{"formula": "AlB5N6", "sg": "P-6m2", "xc": "PBE+D3(BJ)", "unit cell volume (12 atoms) [Å³]": 118.1}
{"formula": "AlAs3In2", "sg": "P-3m1", "xc": "PET-MAD-S 1.6 (machine-learned potential)", "conventional cell volume (Z = 1) [Å³]": 128.2}
{"formula": "CuInNi2", "sg": "Cmcm", "xc": "SevenNet-l3i5 (machine-learned potential)", "cell volume [Å³]": 213.1, "number of atoms in the cell": 16}
{"formula": "As2CaZn2", "sg": "P-3m1", "xc": "PBEsol+D3", "unit cell volume [Å³]": 99.68, "number of formula units Z": 1}